Calculated properties

With DFT-PBEsol, we obtain for antifluorite Li₂S (-1% uniaxial strain along [111]) a unit cell dimension a of 5.643 Å, a mass density of 1.698 g/cm^3, an average nearest-neighbor distance of 2.430 Å, a shortest center-to-vertex distance in the Li coordination polyhedron of 2.430 Å, a longest Li–neighbour distance in the first coordination sphere of 2.448 Å and an avg. transverse strain εT of 0.188 %. In experiments on unstrained Li2S (fluorite, Fm-3m), a = 5.71 Å (X-ray diffraction) and the density is 1.63 g/cm³ (X-ray).
With r2SCAN+rVV10, we obtain for BaIPo [P4/nmm, no. 129] a ΔEf of -1.68 eV/atom.
With r2SCAN+D4, we obtain for I₇Nb₃ [P1̄, no. 2] (remark: the crystal is unstable) a ΔE for release of solid I of 0.84 eV per I atom.
With r2SCAN+rVV10, we obtain for AlAsO₃ [R3̄, no. 148] a mass density of 4.04 g/cm^3, a formation energy ΔEcp relative to the most competing phases of 0 meV/atom and a cohesive energy (E_coh) of 5.41 eV/atom.
Calculations on As₂BaMg₂ [C2/m, no. 12] with DFT-PBEsol yield a bulk modulus B0 of 49 GPa.
With DFT-PBEsol, we obtain for rhombohedral AsF₆Na [R3̄, no. 148] a lowest optical-branch frequency at the BZ center (negative for an imaginary mode) of 70.27 1/cm, a mean electronic dielectric constant ε∞ of 1.881, a directionally averaged long-wavelength refractive index of 1.372 and an extraordinary minus ordinary refractive index of -0.001.
With DFT-HSE06, we obtain for IrSSb [P2₁/c, no. 14] a calculated minimum vertical gap between the valence and conduction bands of 1.83 eV.
With r2SCAN+rVV10, we obtain for the (01-13) surface of Na3NbI2F6 [P-3] (remark: may be polar) a surface energy σ of 0.28 J m-2.